First-principles data

According to r2SCAN+rVV10, K₅Re(CN)₆ (C2/m, #12) has an energy of formation of -0.5 eV per atom.

At the r2SCAN+U level, Sr₄CoSbO₈ (Cmmm, #65) shows a mean spins with what they induce (Co) of 4 μB.

At the r²SCAN level, LaRh₄In (F4̄3m, #216) shows an absorption of a small sphere in water (400 to 700 nm) of 16 μm²/μm³ and an absorption of a small sphere in water (700 to 1350 nm) of 3.8 μm²/μm³.

According to PET-OMat-S+D3(BJ) (machine-learned potential), Ga₂Te₃ (Cc, #9) has an energy of formation of -0.3 eV per atom. Experimentally, Ga2Te3 (α, F-43m) has a formation enthalpy of -239 kJ/mol.

At the r²SCAN level, Sn-119 Moessbauer spectrometry of Mg₃Au₄Sn (Im3̄m, #229) shows an isomer shift against CaSnO3 or SnO2 (Sn) of 2.00 mm/s and a quadrupole splitting (Sn) of 0.00 mm/s.

At the r2SCAN+rVV10 level, amorphous C42Si35H23 at 2.383 g/cm³ (remark: a learned potential made the glass; this method failed its lab check; its conductivities tend to be low) shows a Allen-Feldman thermal conductivity (600 K) of 1.25 W/(m K).

According to r²SCAN, Ta₃Ir₄Al (P4/mmm, #123) has a bulk modulus of 286 GPa.

At the r2SCAN+rVV10 level, Rb₃UNp₂Se₆ (C2/m, #12) shows an energy above hull of 0.0 meV/atom, a cohesive energy of 4.62 eV/atom, a density of 6.24 g/cm³ and a formation energy with spin-orbit coupling of -1.665 eV/atom.

At the r2SCAN+rVV10 level, NaSnP (P6₃mc, #186) shows an energy above hull of 0.0 meV/atom, a cohesive energy of 3.11 eV/atom, a density of 3.80 g/cm³ and a formation energy with spin-orbit coupling of -0.392 eV/atom.

According to HISS, the (101) face of La₄YSn₃ (I4/mcm, #140) (film 11.1 angstroms in thickness) (remark: doubtful: it includes the strain energy of another functional's geometry) has a surface energy of 0.9 J/m².

According to r²SCAN, NaMnSeS (Pmmn, #59) has a hole mass (along b) of 0.27 m_e, a hole mass (along a) of 1.1 m_e and a hole mass (along c) of 5.2 m_e.

At the r2SCAN+U shifted to the HSE06 gap level, Pb₂V₅O₁₂ (P2/c, #13) shows a refractive index at long wavelengths of 2.13, an electronic permittivity of 4.53, a refractive index at 589 nm of 2.19, a birefringence at long wavelengths of 0.241, a birefringence at 589 nm of 0.258 and a Abbe number of 23.

At the r2SCAN+rVV10 level, CsCl-type ErMg(110) on rhombohedral Bi₃Se₄(0001) shows a work of separation of 2.65 J/m², a shortest distance across of 2.52 Å and a contact potential of -0.90 eV.

At the r2SCAN+rVV10 with HSE06 band edges level, Si₂N₂O(110) (sinoite type) covered by W(110) shows an electron barrier of 3.77 eV.

According to r²SCAN, the (231) face of FePd₄ (I4/m, #87) has a work function of 4.7 eV.

At the r²SCAN level, Ca₃WInAs₅ (Cm, #8) shows an energy of formation of -0.8 eV per atom.

According to r2SCAN+D3(BJ), C₁₆H₁₄IN₃O₂ (P1, #1) (remark: doubtful) has a hole mass (harmonic mean over directions) of 6.546 m_e.

At the r²SCAN level, Nb₂Mn₁₂P₇ (P6̄, #174) shows a net moment of 0.0 μB per atom.

According to EAM (force field), W₂Pt₃Pd (Pmm2, #25) has a volume of 16 Å³ per atom.

At the r²SCAN level, Mg2Ti3 (C2/m) (no spin) shows a density of 3.36 g/cm³, a cohesive energy of 3.45 eV/atom and a states at Fermi level of 0.615 per eV per atom.

According to r2SCAN+U+rVV10, KTlFeCl₅ (C2/c, #15) has an energy of formation of -1.4 eV per atom.

According to r²SCAN, LaZr2Pd9 (P4/mmm) has a mean Bader charge (La) of 1.44 e, a mean Bader charge (Zr) of 1.81 e and a mean Bader charge (Pd) of -0.56 e.

According to a model fitted to full electron-phonon transport (PBEsol, on bands fitted to HSE06's), stannite CuZn2GaSe4 (I-42m) has a best power factor with electrons, as a mean over directions, by a model fitted to full matrix elements of 8.4 μW/(cm K²).

According to r²SCAN, Y₂Ga₅ (C2/m, #12) has a permittivity at 633 nm (ε1) of 5.9 and a permittivity at 633 nm (ε2) of 22.